Simulation summary

Y₂SnI₂ in R3̄m, No. 166 / r2SCAN+rVV10 / hole mass (in the ab plane): 0.51 m_e / hole mass (along c): 7.9 m_e
LaZr₂Cu in P4mm, No. 99 / DFT-r2SCAN / width of hyperbolic range: 0.00 eV / mean interband ε2 from 800 to 2500 nm: 57
Nb3SI4Br3 in P3m1 / r2SCAN+rVV10 / field gradient Vzz (Nb): -10.5 ×10²¹ V/m² / field gradient's asymmetry (Nb): 0.02 / quadrupole coupling size (Nb): 80.9 MHz / highest NQR line (Nb): 13.5 MHz / field gradient Vzz (S): -2.80 ×10²¹ V/m² / field gradient's asymmetry (S): 0.00
Cr₃Pd₁₃ in Amm2, No. 38 / DFT-r2SCAN / net magnetic moment: 0.00 μB/atom
Ca₂Ir₂Cu in Immm, No. 71 / PBEsol+SOC / plasma energy: 4.1 eV / root mean square Fermi speed: 0.55 ×10⁶ m/s / states of both spins at Fermi level: 0.42 per eV per atom / electron phonon coupling lambda: 0.27 / transport electron phonon coupling: 0.25 / phonon energy below which half of the transport coupling lies: 12 meV
HfNb2C3 in P-3m1 / DFT-r2SCAN / rms displacement at 298 K (Hf, c): 0.050 Å / rms displacement at 298 K (Hf, perpendicular to c): 0.046 Å / rms displacement at 298 K (Nb, c): 0.050 Å / rms displacement at 298 K (Nb, perpendicular to c): 0.053 Å / rms displacement at 298 K (C, c): 0.057 Å / rms displacement at 298 K (C, perpendicular to c): 0.058 Å
CaPtGeO6 in P-31c / DFT-r2SCAN / field gradient Vzz (Ca): -2.24 ×10²¹ V/m² / field gradient's asymmetry (Ca): 0.00 / quadrupole coupling size (Ca): 2.21 MHz / highest NQR line (Ca): 0.473 MHz / field gradient Vzz (Ge): 2.68 ×10²¹ V/m² / field gradient's asymmetry (Ge): 0.00
GaP₂O₆F (101̄) surface in C2/c, No. 15, PO-terminated, with GaO₄F beneath / DFT-r2SCAN / theoretical gap at face: 3.42 eV
hexagonal close-packed Sn / LDA (VWN) / density of states within about 0.2 eV of the Fermi level: 0.511 states/eV per atom / mean Fermi velocity: 12.30 10⁵ m/s
CsKH2I4 in I422, at 1.5 GPa / DFT-HSE06 / volume: 35.5 Å³/atom
Ag4AuO4 in I4/m / DFT-r2SCAN / interband ε2 (0.5 eV): 4.2 / interband ε2 (0.75 eV): 4.3 / interband ε2 (1 eV): 3.1 / interband ε2 (1.25 eV): 1.2 / interband ε2 (1.5 eV): 2.1 / interband ε2 (2 eV): 4.3
K4Y3SbSe8 in R-3m / r2SCAN+rVV10 / nearest neighbours (Y–Se): 2.88 Å / nearest neighbours (Sb–Se): 2.89 Å / nearest neighbours (K–Se): 3.27 Å